When C_O-Sc_Zr in monoclinic zirconium(IV) oxide (P2_1/c) is calculated with DFT (r2SCAN), the metastable (+4/+5) CTL above the VBM is 2.46 eV, the metastable (+1/+2) CTL above the VBM is 2.30 eV, the metastable (0/+1) CTL above the VBM is 2.65 eV, the metastable (−1/0) CTL above the VBM is 2.69 eV, the metastable (−2/−1) CTL above the VBM is 2.58 eV and the metastable (−3/−2) CTL above the VBM is 2.40 eV.
We ran hybrid DFT (HSE06) on As on Si's site next to a vacancy of Si in α-quartz SiO2 (P3221) (remark: As_Si–v_Si(-3) may not be converged) and found that its metastable (−3/−2) CTL above the VBM is 5.09 eV, its metastable (−3/−2) CTL below the CBM is 2.69 eV, its metastable (−4/−3) CTL above the VBM is 7.31 eV and its metastable (−4/−3) CTL below the CBM is 0.47 eV.
When Al_Zr-Ga_Hf in HfZrO4 (hafnium zirconate) (Pc) (long-range-ordered alloy) is calculated with hybrid DFT (HSE06) (remark: some electrons of Al_Zr–Ga_Hf(-4) may be the host's own; the host may rearrange around Al_Zr–Ga_Hf(-4)), the metastable (−4/−3) CTL above the VBM is 5.21 eV and the metastable (−4/−3) CTL below the CBM is 0.38 eV.
We ran DFT (r2SCAN) on C_P-Cd_In in zinc-blende indium monophosphide (F-43m) (remark: C_P–Cd_In(+2) can rearrange into a lower defect; the host may rearrange around C_P–Cd_In(+2); C_P–Cd_In can rearrange into a lower defect) and found that its metastable (+1/+2) CTL above the VBM is -0.02 eV.
When the V_Si defect in sinoite (disilicon dinitride oxide) is calculated with hybrid DFT (HSE06) (remark: v_Si can rearrange into a lower defect), the metastable (−1/0) CTL above the VBM is 2.88 eV and the metastable (−1/0) CTL below the CBM is 3.73 eV.
We ran hybrid DFT (HSE06) on C_As-V_As in B3 aluminium arsenide and found that its metastable (+1/+2) CTL above the VBM is 0.78 eV, its metastable (+1/+2) CTL below the CBM is 1.32 eV, its metastable (0/+1) CTL above the VBM is 0.47 eV, its metastable (0/+1) CTL below the CBM is 1.62 eV, its metastable (−1/0) CTL above the VBM is 1.73 eV and its metastable (−1/0) CTL below the CBM is 0.36 eV.
When N on O's site next to a vacancy of O in HfSiO4 (I41/amd) is calculated with DFT (r2SCAN), the metastable (+3/+4) CTL above the VBM is -0.36 eV, the metastable (0/+1) CTL above the VBM is 3.00 eV, the metastable (−1/0) CTL above the VBM is 2.74 eV, the metastable (−2/−1) CTL above the VBM is 5.98 eV and the metastable (−3/−2) CTL above the VBM is 5.76 eV.
We ran hybrid DFT (HSE06) on O_P-Si_Ga in 3C-gallium monophosphide (remark: O_P–Si_Ga(-2) has rearranged away from the named sites) and found that its metastable (−2/−1) CTL above the VBM is 1.65 eV and its metastable (−2/−1) CTL below the CBM is 0.59 eV.
When Ca_Al-Cu_i in sapphire (aluminum(III) oxide) is calculated with DFT (r2SCAN), the metastable (−1/0) CTL above the VBM is 6.95 eV.
When Si_N-Ti_Si in beta-trisilicon tetranitride is calculated with PBE0, the metastable (−1/0) CTL above the VBM is 4.41 eV and the metastable (−2/−1) CTL above the VBM is 4.40 eV.
We ran hybrid DFT (HSE06) on Li_Zn-V_Se in zinc-blende ZnSe (F-43m) and found that its metastable (0/+1) CTL above the VBM is 2.15 eV, its metastable (0/+1) CTL below the CBM is 0.26 eV, its metastable (−1/0) CTL above the VBM is 1.21 eV and its metastable (−1/0) CTL below the CBM is 1.21 eV.
We ran DFT (r2SCAN) on Ba_Hf-S_O in monoclinic hafnium(IV) oxide (P2_1/c) (remark: Ba_Hf–S_O(+4) may not be converged) and found that its metastable (+3/+4) CTL above the VBM is 1.38 eV.
When a vacancy of C next to interstitial H in 3C-SiC (F-43m) is calculated with DFT (r2SCAN) (remark: the atom fills the vacancy), the metastable (+2/+3) CTL above the VBM is 0.52 eV.
When Zn on Ga's site next to a vacancy of O in beta-Ga2O3 (C2/m) is calculated with hybrid DFT (HSE06), the metastable (0/+1) CTL above the VBM is 3.75 eV, the metastable (0/+1) CTL below the CBM is 0.44 eV, the metastable (−1/0) CTL above the VBM is 2.56 eV and the metastable (−1/0) CTL below the CBM is 1.62 eV.
When La on Zr's site next to N on O's site in ZrSiO4 (I41/amd) is calculated with hybrid DFT (HSE06), the metastable (+1/+2) CTL above the VBM is 1.20 eV and the metastable (+1/+2) CTL below the CBM is 5.26 eV.
When the Ge_La defect in A-type lanthanum sesquioxide is calculated with hybrid DFT (HSE06), the metastable (−3/−2) CTL above the VBM is 4.19 eV and the metastable (−3/−2) CTL below the CBM is 1.11 eV.